Computed values

Compound & Space group & Method & Result \\
\hline
potassium iodate & No. 161 & r2SCAN & unit-cell volume (hexagonal axes, Z = 6) 530.7 Å³ \\
LiIn & No. 221 & PBEsol & unit-cell volume (2 atoms) 37.22 Å³; volume per atom 18.61 Å³ \\
Al$_{2}$Zr$_{2}$O$_{7}$ & No. 12 & PBEsol & unit-cell volume (Z = 2) 271.5 Å³ \\
3R graphite (carbon) & - & rev-vdW-DF2 & unit-cell volume (hexagonal axes) 52.35 Å³; number of atoms in the cell 6; volume per atom 8.726 Å³ \\
TaMn2Ga & Fm-3m & r2SCAN & unit-cell volume 232.7 Å³; number of formula units Z 4; volume per atom 14.54 Å³ \\
MgCdAl$_{4}$O$_{8}$ & No. 216 & SevenNet-0 (machine-learned potential) & unit-cell volume 577.4 Å³; number of formula units Z 4 \\
CaZn2P2 & P-3m1 & PBEsol & unit-cell volume 92.66 Å³; number of atoms in the cell 5; volume per atom 18.53 Å³ \\
elemental silicon & No. 11 & r2SCAN & unit-cell volume 207.5 Å³; number of atoms in the cell 10; volume per atom 20.75 Å³ \\
AlB$_{4}$NP$_{4}$ & No. 160 & HSE06 & unit-cell volume (hexagonal axes, 30 atoms) 355.4 Å³; volume per atom 11.85 Å³ \\
CaCN2 & R-3m & PET-OMAD-S (machine-learned potential) & unit-cell volume (hexagonal axes, 12 atoms) 171.2 Å³; volume per atom 14.27 Å³ \\
W$_{2}$Re$_{2}$SeTe$_{7}$ & No. 156 & rev-vdW-DF2 & unit-cell volume 297.6 Å³; number of formula units Z 1; volume per atom 24.80 Å³ \\
LiMnBr$_{3}$ & No. 182 & r2SCAN+U+rVV10 & unit-cell volume 235.2 Å³; number of atoms in the cell 10; volume per atom 23.52 Å³ \\